ErSmLi<sub>2</sub>Se<sub>4</sub> (P2/m) | r²SCAN (remark: 4f levels left out) | energy above hull: 4 meV/atom | density: 5.73 g/cm³
CaSeBr (C2/m) | r2SCAN+rVV10 | energy above hull: 31 meV/atom | cohesive energy: 4.03 eV/atom | density: 4.06 g/cm³
W3MoSe2S6 (P3m1) | r2SCAN+rVV10 | energy above hull: 26 meV/atom | cohesive energy: 5.44 eV/atom | density: 7.38 g/cm³ | formation energy with spin-orbit coupling: -0.831 eV/atom
ZnTl<sub>2</sub>Br<sub>3</sub>Cl (P2<sub>1</sub>/m) | r2SCAN+rVV10 | energy above hull: 9 meV/atom | cohesive energy: 2.81 eV/atom | density: 5.75 g/cm³ | formation energy with spin-orbit coupling: -1.020 eV/atom
C<sub>11</sub>H<sub>7</sub>NO<sub>2</sub> (P-1) | r2SCAN+rVV10 | energy above hull: 343 meV/atom | cohesive energy: 5.35 eV/atom | density: 1.50 g/cm³
ordered FrIn<sub>0.5</sub>Ga<sub>0.5</sub>Cl<sub>3</sub> (Fm-3m) | r2SCAN+rVV10 | energy above hull: 40 meV/atom | density: 4.55 g/cm³ | formation energy with spin-orbit coupling: -1.739 eV/atom
RbLu2CuSe3S (Cmcm) | r²SCAN | energy above hull: 2 meV/atom | cohesive energy: 4.69 eV/atom | density: 6.51 g/cm³
Mg2B2O5 (P-1) | r²SCAN | energy above hull: 0.0 meV/atom | cohesive energy: 6.18 eV/atom | density: 2.92 g/cm³ [measured: density 2.92 g/cm³ (triclinic)]
MgSeF<sub>6</sub> (P2<sub>1</sub>/c) | r²SCAN | energy above hull: 129 meV/atom | cohesive energy: 3.62 eV/atom | density: 3.41 g/cm³
Rb2PbZn2S4 (C2/m) | r2SCAN+rVV10 | energy above hull: 25 meV/atom | cohesive energy: 3.33 eV/atom | density: 4.58 g/cm³ | formation energy with spin-orbit coupling: -1.028 eV/atom
AgCaCl<sub>3</sub> (C2/m) | r2SCAN+rVV10 | energy above hull: 35 meV/atom | cohesive energy: 3.78 eV/atom | density: 3.27 g/cm³
CsZn2UCl8 (R-3) | r2SCAN+U | energy above hull: 40 meV/atom | density: 3.69 g/cm³
CaB<sub>8</sub>O<sub>15</sub>H<sub>4</sub> (P2<sub>1</sub>) | r²SCAN | energy above hull: 0.0 meV/atom | cohesive energy: 6.06 eV/atom | density: 2.14 g/cm³
kröhnkite-type Na<sub>2</sub>Cd(SO<sub>4</sub>)<sub>2</sub>·2H<sub>2</sub>O | r²SCAN | energy above hull: 0.0 meV/atom | cohesive energy: 4.02 eV/atom | density: 3.16 g/cm³
Cd<sub>2</sub>Mg<sub>2</sub>RbAs<sub>3</sub> (R-3m) | r2SCAN+rVV10 | energy above hull: 0.0 meV/atom | cohesive energy: 2.62 eV/atom | density: 4.65 g/cm³
MgSiAsP (Cc) | r²SCAN | energy above hull: 2 meV/atom | cohesive energy: 3.63 eV/atom | density: 2.98 g/cm³